Calculated properties

compound  space group  theory  result
Cu2ICl  P-4m2  DFT (LDA)  volume of the unit cell (4 atoms) 84.82 Å³
Ba2SrS3  Immm  DFT-r2SCAN  volume of the unit cell (Z = 2) 375.7 Å³
hexagonal CdS  -  DFT-PBE  volume of the unit cell (Z = 2) 104.7 Å³
MgTaIr2  #225  rev-vdW-DF2  volume of the unit cell 249.5 Å³; number of atoms in the cell 16
Cd2Zn3Ga3  #155  DFT (LDA)  volume of the unit cell (hexagonal axes, 24 atoms) 403.5 Å³
Bi3SbS2Se4  Pm  rVV10  volume of the unit cell 285.2 Å³; number of formula units Z 1
ordered NbW0.5Mo0.5  #216  SevenNet-0 (machine-learned potential)  volume of the unit cell (16 atoms) 272.1 Å³
ordered HfIrCoIn0.5Ga0.5  #82  DFT-PBEsol  volume of the unit cell 490.2 Å³; number of atoms in the cell 32; volume per atom 15.32 Å³